Simulation summary

At the optPBE-vdW level, YLu3Si4 in Cm shows a density of states within about 0.4 eV of the Fermi level of 0.491 states/eV per atom and an energy of mixing from YSi and LuSi in the Cmcm structure of 5.039 meV/atom. According to rMS-RPBEl, Nb6Cr5Ni in Immm has a density of states within about 0.4 eV of the Fermi level of 0.921 states/eV per atom. At the OFR2 level, La2IrO5 in I4/m shows a density of states within about 0.4 eV of the Fermi level of 0.605 states/eV per atom. According to PBEsol, a neutral vacant Si site (Va_Si) (site 1 of 8) in TiV2WSi8 in P2 (supercell size: 36 atoms) has a density of states within about 0.4 eV of the Fermi level of 0.439 states/eV per atom. At the MS-PBEl level, Bi substituting for Se (Bi_Se) (site 1 of 3) in Pt5S5Se3Te2 in P3m1 (substituted fraction x = 1/9) shows a density of states within about 0.4 eV of the Fermi level of 0.288 states/eV per atom. At the PBEsol+SOC level, TaMn2In in P4/mmm (FM) shows a density of states within about 0.4 eV of the Fermi level of 0.945 states/eV per atom, a largest spin moment on one atom of 1.593 μB and a largest orbital moment on one atom, in size of 0.030 μB. At the r²SCAN level, Fe3AlGe2 in P4/mmm shows a density of states within about 0.4 eV of the Fermi level of 0.671 states/eV per atom. At the WC level, In5GaS8 in I-4 shows a density of states within about 0.4 eV of the Fermi level of 0.254 states/eV per atom. According to MS-B86bl, FeMn4 in I4/m has a density of states within about 0.4 eV of the Fermi level of 0.931 states/eV per atom and a largest spin moment on one atom of 2.144 μB. At the PBEsol level, Cd6SSe4Te in Cm (P = 4.5 GPa) shows a density of states within about 0.4 eV of the Fermi level of 0.234 states/eV per atom. According to LDA, RuInO4 in P21/c has a density of states within about 0.4 eV of the Fermi level of 0.699 states/eV per atom, a spin polarisation near the Fermi level of -1.85 % and a largest spin moment on one atom of 0.381 μB. At the PBEsol level, Ti2W2CoAl7 in Imm2 shows a density of states within about 0.4 eV of the Fermi level of 0.726 states/eV per atom. At the HSE12 level, V6PdPt in P-4m2 (superlattice with 2/2 periodicity) shows a density of states within about 0.4 eV of the Fermi level of 0.694 states/eV per atom. At the r2SCAN+D3(BJ) level, W substituting for Ta (W_Ta) in TaNbMo2C2 in P3m1 (substituted fraction x = 1/4) shows a density of states within about 0.4 eV of the Fermi level of 0.377 states/eV per atom. At the optB86b-vdW level, Ta3Fe3Ni3Al2Ga in Imm2 shows a density of states within about 0.4 eV of the Fermi level of 0.763 states/eV per atom, a spin polarisation near the Fermi level of 0.18 % and a largest spin moment on one atom of 0.956 μB. According to LDA, BaIrRhB2 in I-4m2 has a density of states within about 0.4 eV of the Fermi level of 0.265 states/eV per atom. At the OFR2 level, In substituting for Pd (In_Pd) in MnP-type PdSi in Pnma (substituted fraction x = 1/16) shows a density of states within about 0.4 eV of the Fermi level of 0.323 states/eV per atom. According to PBEsol, N substituting for C (N_C) (site 2 of 2) in Ti4C3Sb in P63/mmc (16.7% N substitution) has a density of states within about 0.4 eV of the Fermi level of 0.464 states/eV per atom. According to PBEsol, Sc5SiSe5 in C2/m has a density of states within about 0.4 eV of the Fermi level of 0.232 states/eV per atom. According to PBEsol, S substituting for O (S_O) (site 4 of 9) in YZr4O9 in P1 (11.1% S substitution) has a density of states within about 0.4 eV of the Fermi level of 0.256 states/eV per atom. At the optB88-vdW level, PtGeSe2Te2 in P-1 shows a density of states within about 0.4 eV of the Fermi level of 0.429 states/eV per atom. At the HSE06 level, CaScPt2Al in I-4m2 shows a density of states within about 0.4 eV of the Fermi level of 0.424 states/eV per atom. At the MN15-L level, B2 ScAl shows a density of states within about 0.4 eV of the Fermi level of 0.382 states/eV per atom. At the BEEF-vdW level, RhCo2Ni3Al6 in P4mm shows a density of states within about 0.4 eV of the Fermi level of 0.446 states/eV per atom, a spin polarisation near the Fermi level of 6.14 % and a largest spin moment on one atom of 0.262 μB.